Computed values

Crystal & Space group & Case & Theory & Remark & Result \\
\hline
Ba$_{2}$MnO$_{4}$ (barium manganese oxide) & Pnma & - & r2SCAN & - & elastic shear modulus 25 GPa; Young's modulus 68 GPa \\
GeIrS4 & C2/m & - & r²SCAN+rVV10 & - & 44 component of the elastic stiffness tensor in Voigt notation 66.2 GPa; 55 component of the elastic stiffness tensor in Voigt notation 10.6 GPa; 66 component of the elastic stiffness tensor in Voigt notation 3.9 GPa; 15 component of the elastic stiffness tensor in Voigt notation 3.3 GPa; 25 component of the elastic stiffness tensor in Voigt notation -14.8 GPa; 35 component of the elastic stiffness tensor in Voigt notation -23.3 GPa \\
NbSe$_{2}$Br$_{2}$ & C2/m & isolated sheet, thickness of 2 layers & r²SCAN+D3(BJ) & - & harmonic mean of the directional hole effective masses 3.274 m_e \\
intermetallic RuRhCo$_{6}$ & Pmm2 & biaxial ε$_{∥}$ = -1%, (001) plane & PBEsol+DMFT & - & largest local d moment surviving at long times in the paramagnet 0.751 μ_B; largest instantaneous d-shell magnetic moment 1.621 μ_B; effective mass enhancement 1.974 \\
BeZnSn$_{2}$As$_{4}$ (beryllium zinc tin arsenide) & I$\bar{4}$ & C substituting for As & DD-RSH-CAM & - & (-1/0) acceptor level above the valence band 0.03 eV; (-1/0) acceptor level below the conduction band 1.19 eV \\
BaMgSnTe$_{3}$ (barium magnesium tin telluride) & P2$_{1}$/m & - & r²SCAN+rVV10 & - & electron effective mass along [010] 0.28 m_e; m$_{e}$* at 2° from a 0.85 m_e; electron mass 2° off the ab-plane normal 2.3 m_e \\
ordered Zr$_{0.75}$Ti$_{0.25}$O$_{2}$ & I$\bar{4}$2m & electrons in the conduction band & r²SCAN + spin-orbit coupling & - & maximum power factor per unit relaxation time (PF/τ) at 300 K 12 ×10¹⁰ W/(m K² s); maximum power factor per unit relaxation time (PF/τ) at 600 K 23 ×10¹⁰ W/(m K² s); maximum power factor per unit relaxation time (PF/τ) at 900 K 26 ×10¹⁰ W/(m K² s) \\
ZrSeHI & - & isolated sheet & rev-vdW-DF2 & doubtful & conduction band minimum below the vacuum level 2.90 eV \\